Calculated properties

Rb3CdBr5 [I4/mcm]
functional: HSE
calculated minimum direct band gap: 4.20 eV
calculated E_gap with SO coupling: 4.04 eV

Tl2PtCl6 (thallium chloroplatinate) [Fm-3m]
functional: HSE
calculated minimum direct band gap: 2.60 eV
calculated E_gap with SO coupling: 2.55 eV
calculated lowest direct bandgap including spin-orbit interaction: 2.62 eV

BiSbO3 [R3c]
functional: HSE
calculated minimum direct band gap: 4.03 eV
theoretical density: 7.30 g/cm³

CsSbO2 [C2/c]
functional: HSE
calculated minimum direct band gap: 3.44 eV

ScCl4 [C2/m]
functional: r2SCAN+rVV10
calculated minimum direct band gap: 3.00 eV

CuAu-ordered AlGaAs2
functional: HSE
calculated minimum direct band gap: 1.92 eV

Cu16Se3S5 [P2]
functional: HSE
calculated minimum direct band gap: 1.70 eV

NpRb2CsF8 [I-4m2]
functional: HSE
calculated minimum direct band gap: 3.40 eV

KIO3 (potassium iodate) [R3c]
functional: GW (G0W0@r2SCAN)
calculated minimum direct band gap: 5.28 eV
quasiparticle weight at the valence band maximum: 0.78
quasiparticle weight at the conduction band minimum: 0.82
calculated E_gap with SO coupling: 5.06 eV
calculated lowest direct bandgap including spin-orbit interaction: 5.06 eV
experimental value: KIO3 (P1): optical gap 4.02 eV (single crystal, 298 K, optical absorption edge)

Gd2Si2O7 [P-1]
functional: HSE
calculated minimum direct band gap: 6.50 eV

CH3EuO7S [P4_1]
functional: HSE
calculated minimum direct band gap: 2.83 eV

YbSrRb2As2 [P-4m2]
functional: HSE
calculated minimum direct band gap: 1.43 eV
calculated E_gap with SO coupling: 0.82 eV
calculated lowest direct bandgap including spin-orbit interaction: 0.87 eV